## SnSi2O6 (C222)
DFT (LDA) results
cell volume (18 atoms): 279.7 Å³

## tetragonal SrRh2P2 (I4/mmm, tetragonal)
DFT (r2SCAN) results
cell volume V: 184.6 Å³
number of atoms in the cell: 10
volume per atom: 18.46 Å³

## orthorhombic Na2SrV4 (Ima2, orthorhombic)
DFT-PBE results
unit cell volume: 1475 Å³
number of atoms in the cell: 56

## rhombohedral Sb (R-3m)
DFT-PBE results
volume of the conventional unit cell (hexagonal axes, 6 atoms): 191.6 Å³